Calculated properties

Calculations on orthorhombic LiRuB (Fdd2, no. 43) with r2SCAN yield a net moment of 0.00 μB per formula unit.
With r2SCAN+rVV10, we obtain for cubic LiCdBi (F-43m, no. 216) a total spin moment of 0.00 μB per formula unit.
With vdW-DF3-opt2, we obtain for monoclinic K2EuGeSe5 (P21/c, no. 14) (remark: in its own antiferromagnetic order) a net magnetic moment of 0.00 μB/formula unit.
With r2SCAN, we obtain for GdPdSi (P-6m2) a magnetic moment of 0.00 μB per formula unit.
Calculations on CoPt2Sn3Te3 (Pca21) with r2SCAN yield a total magnetic moment of 0.00 μB per formula unit.
Calculations on triclinic Li4NbO5 (P-1, no. 2) with r2SCAN yield a magnetic moment of 0.00 μB/formula unit.
Calculations on monoclinic Co2Zn3Sb4 (C2/m, no. 12) with r2SCAN+rVV10 yield a total magnetic moment of 0.00 μB/formula unit.
Calculations on SrGaSiH (P3m1) with r2SCAN yield a net moment of 0.00 μB/formula unit.
Calculations on CoGaGe2 (P2/c) with r2SCAN yield a total spin moment per formula unit of 0.00 μB.
With r2SCAN, we obtain for LiAsN2 (Pna21) a total magnetic moment of 0.00 μB per formula unit.
With r2SCAN, we obtain for Ho3Pd2Ga9 (Immm) (remark: 4f moments left out) a magnetic moment of 0.00 μB/formula unit.
With RPBE, we obtain for trigonal InTiAlP3 (P3m1, no. 156) (remark: another spin order may be lower) a magnetic moment of 0.95 μB per formula unit.
With r2SCAN, we obtain for TlTiWO5F (Ima2) a magnetic moment of 0.00 μB per formula unit.
With r2SCAN, we obtain for tetragonal TbPd4Cd3 (P4/mmm, no. 123) (remark: 4f moments left out) a total magnetic moment of 0.00 μB per formula unit.
With r2SCAN, we obtain for MgV2CN2 (P-3m1) a net moment per formula unit of 0.00 μB.
Calculations on DyCuSb2 (P4/nmm) with r2SCAN (remark: other calculations of this phase find no net moment) yield a net magnetic moment per formula unit of 4.71 μB.
Calculations on monoclinic Gd2IrO5 (C2/m, no. 12) with r2SCAN (remark: the magnetic order is undecided) yield a net moment per formula unit of 0.00 μB.
With r2SCAN, we obtain for triclinic NbMo3O8 (P1, no. 1) (remark: the magnetic order is undecided) a net moment of 0.70 μB per formula unit.
With r2SCAN, we obtain for RhAs2 (P21/c) a magnetic moment of 0.00 μB/formula unit.
Calculations on tetragonal La4Fe3O10 (I4/mmm, no. 139) with r2SCAN (remark: another spin order may be lower) yield a total spin moment per formula unit of 4.44 μB.
With r2SCAN+rVV10, we obtain for orthorhombic Ba2TmGaSe5 (Cmc21, no. 36) (remark: 4f moments left out) a net magnetic moment of 0.00 μB/formula unit.
Calculations on rhombohedral TlFe(SeO4)2 (R-3, no. 148) with r2SCAN+U yield a total spin moment of 0.00 μB/formula unit.
Calculations on K2ZnS2 (Ibam) with HSE06 yield a magnetic moment per formula unit of 0.00 μB.
With LDA, we obtain for monoclinic NbVSe4 (C2/m, no. 12) (remark: another spin order may be lower) a net moment per formula unit of 1.41 μB.